DFT results

r2SCAN gives monoclinic Hf5ScN5 in #12 a unit cell volume of 276.1 Å³ and a number of atoms in the cell of 22.